DFT results

Within PET-MAD-S 1.6 (machine-learned potential), cubic LiZnSb is found to have a cell volume V of 253.8 Å³ and a number of formula units Z of 4. monoclinic In2B4SbAs5 in No. 8 was studied in PBEsol, where its unit-cell volume equals 445.2 Å³, its number of atoms in the cell equals 24 and its volume per atom equals 18.55 Å³. Within r2SCAN, antifluorite Mg2C is found to have a conventional cell volume of 159.4 Å³ and a number of atoms in the cell of 12. Within EAM (force field), tetragonal PtCu2Al3 in No. 123 is found to have a cell volume (6 atoms) of 88.58 Å³ and a volume per atom of 14.76 Å³. Within r²SCAN+rVV10, trigonal Cd4Zn in No. 164 is found to have a unit cell volume of 99.40 Å³ and a number of formula units Z of 1. HfZrO4 in No. 65 was studied in PBEsol, where its unit cell volume equals 151.1 Å³ and its number of atoms in the cell equals 12. spinel LiTi2O4 was studied in PET-MAD-S 1.6 (machine-learned potential), where its cell volume (56 atoms) equals 585.6 Å³. triclinic FeSi3P5 in No. 1 was studied in r²SCAN+rVV10, where its conventional cell volume (36 atoms) equals 564.1 Å³. Within r2SCAN, trigonal Li2MnN2 in No. 164 is found to have a unit cell volume of 41.35 Å³, a number of atoms in the cell of 5 and a volume per atom of 8.270 Å³. Within PBEsol, NiCu in C2 is found to have a cell volume (Z = 8) of 172.7 Å³. Within LDA, trigonal SrTa2O6 in No. 162 is found to have a cell volume (Z = 1) of 123.9 Å³. LiZn2GaS4 in I-42m was studied in PBEsol, where its unit cell volume (16 atoms) equals 309.7 Å³ and its volume per atom equals 19.36 Å³.